Simulation summary

Formula, Space group, Case, Functional, Remark, Result
Cd2SnSiAs4, I-4, holes, HSE06+SOC, -, thermoelectric power (TEP) at 900 K with doping of 1e+18 per cubic centimetre 628 uV/K; thermoelectric power (TEP) at 900 K with doping of 1e+19 per cubic centimetre 459 uV/K; thermoelectric power (TEP) at 900 K with doping of 1e+20 per cubic centimetre 270 uV/K; thermoelectric power (TEP) at 900 K with doping of 1e+21 per cubic centimetre 118 uV/K
Al2ZnTeSe3, P1, free carriers (electrons), HSE06+SOC, -, thermoelectric power (TEP) at 900 K with doping of 1e+18 per cubic centimetre -519 uV/K; thermoelectric power (TEP) at 900 K with doping of 1e+19 per cubic centimetre -328 uV/K; thermoelectric power (TEP) at 900 K with doping of 1e+20 per cubic centimetre -180 uV/K
UCdPb2O6, P2_1/c, positive charge carriers (holes), HSE06+SOC, -, thermoelectric power (TEP) at 900 K with doping of 1e+18 per cubic centimetre 752 uV/K; thermoelectric power (TEP) at 900 K with doping of 1e+19 per cubic centimetre 554 uV/K; thermoelectric power (TEP) at 900 K with doping of 1e+20 per cubic centimetre 356 uV/K; thermoelectric power (TEP) at 900 K with doping of 1e+21 per cubic centimetre 164 uV/K
RbZn4B3O9, P2/c, free carriers (electrons), HSE06+SOC, -, thermoelectric power (TEP) at 900 K with doping of 1e+18 per cubic centimetre -542 uV/K; thermoelectric power (TEP) at 900 K with doping of 1e+19 per cubic centimetre -345 uV/K; thermoelectric power (TEP) at 900 K with doping of 1e+20 per cubic centimetre -161 uV/K
La6BO6N3, Cmcm, positive charge carriers (holes), HSE06+SOC, -, thermoelectric power (TEP) at 900 K with doping of 1e+18 per cubic centimetre 729 uV/K; thermoelectric power (TEP) at 900 K with doping of 1e+19 per cubic centimetre 530 uV/K; thermoelectric power (TEP) at 900 K with doping of 1e+20 per cubic centimetre 331 uV/K; thermoelectric power (TEP) at 900 K with doping of 1e+21 per cubic centimetre 122 uV/K
Al5C3N, P6_3/mmc, free carriers (electrons), r²SCAN+SOC, -, thermoelectric power (TEP) at 900 K with doping of 1e+18 per cubic centimetre -626 uV/K; thermoelectric power (TEP) at 900 K with doping of 1e+19 per cubic centimetre -428 uV/K; thermoelectric power (TEP) at 900 K with doping of 1e+20 per cubic centimetre -237 uV/K; thermoelectric power (TEP) at 900 K with doping of 1e+21 per cubic centimetre -77 uV/K
In2TeSe2, C2/m, electrons, r²SCAN+SOC, "The undoped crystal's own electrons and holes change the coefficient by 10 μV/K or more up to 10¹⁹ per cm³ at 900 K, and the second set's often at heavier doping and lower temperature too. Those values hang on the gap, and on giving electrons and holes the same relaxation time. r2SCAN usually makes a gap too narrow. HSE06 gives these bands a gap of 0.91 eV", thermoelectric power (TEP) at 900 K with doping of 1e+18 per cubic centimetre -272 uV/K; thermoelectric power (TEP) at 900 K with doping of 1e+19 per cubic centimetre -419 uV/K; thermoelectric power (TEP) at 900 K with doping of 1e+20 per cubic centimetre -258 uV/K; thermoelectric power (TEP) at 900 K with doping of 1e+21 per cubic centimetre -102 uV/K
Bi2Se3 (bismuth triselenide), C2/m, positive charge carriers (holes), HSE06+SOC, -, thermoelectric power (TEP) at 900 K with doping of 1e+18 per cubic centimetre -97 uV/K; thermoelectric power (TEP) at 900 K with doping of 1e+19 per cubic centimetre 343 uV/K; thermoelectric power (TEP) at 900 K with doping of 1e+20 per cubic centimetre 292 uV/K; thermoelectric power (TEP) at 900 K with doping of 1e+21 per cubic centimetre 123 uV/K